At the OFR2 level, ZrNi₂Si₂ (#139) shows a cell volume V of 134.5 Å³, a number of atoms in the cell of 10 and a volume per atom of 13.45 Å³.